At the r²SCAN level, Sc6Rh5Sn [Immm] shows an energy above hull of 81 meV/atom, a cohesive energy of 5.49 eV/atom, a states at Fermi level of 0.40 per eV per atom, an unenhanced Sommerfeld coefficient of 11.4 mJ/(mol K²), a density of 7.13 g/cm³ and a formation energy with spin-orbit coupling of -0.931 eV/atom.

According to r²SCAN, Pt2RhSi [C2/m] has an energy above hull of 93 meV/atom, a cohesive energy of 5.92 eV/atom, a states at Fermi level of 0.74 per eV per atom, an unenhanced Sommerfeld coefficient of 6.96 mJ/(mol K²), a density of 15.13 g/cm³ and a formation energy with spin-orbit coupling of -0.536 eV/atom.

According to r²SCAN, Ti3Nb3Sn2 [R32] has an energy above hull of 44 meV/atom, a cohesive energy of 5.26 eV/atom, a states at Fermi level of 1.26 per eV per atom, an unenhanced Sommerfeld coefficient of 23.76 mJ/(mol K²), a density of 7.49 g/cm³ and a formation energy with spin-orbit coupling of -0.282 eV/atom.

At the r²SCAN level, La5CuZn4 [P4/mmm] shows an energy above hull of 11 meV/atom, a cohesive energy of 3.23 eV/atom, a states at Fermi level of 0.94 per eV per atom, an unenhanced Sommerfeld coefficient of 22.1 mJ/(mol K²) and a density of 6.51 g/cm³.

According to r²SCAN, SnNb6S8 [P-3] has an energy above hull of 50 meV/atom, a cohesive energy of 5.53 eV/atom, a states at Fermi level of 0.14 per eV per atom, an unenhanced Sommerfeld coefficient of 5.0 mJ/(mol K²), a density of 5.69 g/cm³ and a formation energy with spin-orbit coupling of -1.165 eV/atom.

At the r²SCAN level, Ra3Tc2O9 [R-3m] shows an energy above hull of 0.0 meV/atom, a cohesive energy of 5.33 eV/atom, a states at Fermi level of 0.31 per eV per atom, an unenhanced Sommerfeld coefficient of 10.2 mJ/(mol K²), a density of 8.21 g/cm³ and a formation energy with spin-orbit coupling of -2.292 eV/atom.

According to r²SCAN, La5Cu2Au3Al15 [I4mm] has an energy above hull of 1 meV/atom, a cohesive energy of 4.30 eV/atom, a states at Fermi level of 0.25 per eV per atom, an unenhanced Sommerfeld coefficient of 14.8 mJ/(mol K²), a density of 5.93 g/cm³ and a formation energy with spin-orbit coupling of -0.651 eV/atom.

At the r²SCAN level, LaPtSn3 [Cmmm] shows an energy above hull of 11 meV/atom, a cohesive energy of 4.63 eV/atom, a states at Fermi level of 0.26 per eV per atom, an unenhanced Sommerfeld coefficient of 3.10 mJ/(mol K²), a density of 8.80 g/cm³ and a formation energy with spin-orbit coupling of -0.737 eV/atom.

At the r²SCAN level, Mn3Pd12Au [P4/mmm] shows an energy above hull of 5 meV/atom, a cohesive energy of 4.19 eV/atom, a states at Fermi level of 0.87 per eV per atom, an unenhanced Sommerfeld coefficient of 32.6 mJ/(mol K²), a density of 11.31 g/cm³ and a formation energy with spin-orbit coupling of -0.292 eV/atom.

At the r2SCAN+rVV10 level, Ag5Bi2Br12 [P-1] shows an energy above hull of 25 meV/atom, a cohesive energy of 2.60 eV/atom, a states at Fermi level of 0.23 per eV per atom, an unenhanced Sommerfeld coefficient of 10.3 mJ/(mol K²), a density of 5.78 g/cm³ and a formation energy with spin-orbit coupling of -0.519 eV/atom.

According to r²SCAN, PrCd11 [Pm-3m] has an energy above hull of 0.0 meV/atom, a states at Fermi level of 0.28 per eV per atom, an unenhanced Sommerfeld coefficient of 7.8 mJ/(mol K²) and a density of 8.43 g/cm³.

At the r²SCAN level, YCo6Ge6 [Immm] shows an energy above hull of 78 meV/atom, a cohesive energy of 4.49 eV/atom, a states at Fermi level of 0.20 per eV per atom, an unenhanced Sommerfeld coefficient of 6.2 mJ/(mol K²) and a density of 8.41 g/cm³. In experiments on YCo6Ge6 (P6/mmm), the density is 8.17 g/cm³.

According to r2SCAN+rVV10, Y3Te2S2 [C2/m] has an energy above hull of 32 meV/atom, a cohesive energy of 5.48 eV/atom, a states at Fermi level of 0.26 per eV per atom, an unenhanced Sommerfeld coefficient of 4.20 mJ/(mol K²), a density of 5.04 g/cm³ and a formation energy with spin-orbit coupling of -2.022 eV/atom.

At the r²SCAN level, TaPtCu4 [F-43m] shows an energy above hull of 32 meV/atom, a cohesive energy of 5.07 eV/atom, a states at Fermi level of 0.57 per eV per atom, an unenhanced Sommerfeld coefficient of 8.10 mJ/(mol K²), a density of 13.67 g/cm³ and a formation energy with spin-orbit coupling of -0.198 eV/atom.

According to r²SCAN, Hf2ZrNiRh2Al3 [Amm2] has an energy above hull of 1 meV/atom, a cohesive energy of 5.81 eV/atom, a states at Fermi level of 0.49 per eV per atom, an unenhanced Sommerfeld coefficient of 10.53 mJ/(mol K²), a density of 8.89 g/cm³ and a formation energy with spin-orbit coupling of -0.840 eV/atom.

According to r²SCAN, Hf2Pd3 [C2/m] has an energy above hull of 79 meV/atom, a cohesive energy of 5.70 eV/atom, a states at Fermi level of 0.44 per eV per atom, an unenhanced Sommerfeld coefficient of 5.15 mJ/(mol K²), a density of 12.87 g/cm³ and a formation energy with spin-orbit coupling of -0.697 eV/atom.